First-principles data

Calculations on LiBaInF6 (space group P-31c) with DFT (r2SCAN) yield a conventional cell volume of 285.7 Å³ and a number of atoms in the cell of 18.

With DFT (r2SCAN), we obtain for YThZr (space group I4mm) a unit-cell volume (Z = 2) of 174.7 Å³ and a volume per atom of 29.11 Å³.

With MACE-MPA-0 (machine-learned potential), we obtain for LiMg2Hg (space group Fm-3m) a unit cell volume (Z = 4) of 311.1 Å³.

With DFT (r2SCAN), we obtain for SrCo5P2 (space group Immm) a unit cell volume of 207.3 Å³, a number of atoms in the cell of 16 and a volume per atom of 12.96 Å³.

With DFT-PBEsol, we obtain for MgPb3Se2Te2 (space group Cmm2) a unit-cell volume (Z = 2) of 482.9 Å³.

Calculations on NpAu2Ge2 (space group I4/mmm) with DFT-PBEsol (remark: not the ground state) yield a unit cell volume of 193.2 Å³ and a number of atoms in the cell of 10.

Calculations on (H3O)PbI3 (space group R3) with DFT (r2SCAN) yield a cell volume (hexagonal axes) of 1407 Å³ and a number of formula units Z of 6.

With DFT-PBE, we obtain for InFeNiO4 (space group R3m) a cell volume (hexagonal axes) of 250.5 Å³, a number of atoms in the cell of 21 and a volume per atom of 11.93 Å³.